First-principles data

| crystal | symmetry | case | theory | static relative permittivity |
|---|---|---|---|---|
| orthorhombic Ba<sub>2</sub>WO<sub>5</sub> | Pnma | +1.2% uniaxial strain along [100] | DFT (PBEsol) | 114 |
| Rb2Zr(IO3)6 | R-3 | - | r2SCAN meta-GGA | 14 |
| tetragonal Rb<sub>2</sub>CoF<sub>4</sub> | I4/mmm | - | r2SCAN+U and HSE06 | 6 |
| Hf3GeO8 | I-42m | - | r2SCAN meta-GGA | 22 |
| CaSi7N10 | Pc | - | r2SCAN meta-GGA | 13 |
| orthorhombic Ba<sub>2</sub>SrTe<sub>3</sub> | Immm | - | r2SCAN and r2SCAN+rVV10 | 11 |
| Zn2GeS4 | I-4 | - | HSEsol | 8 |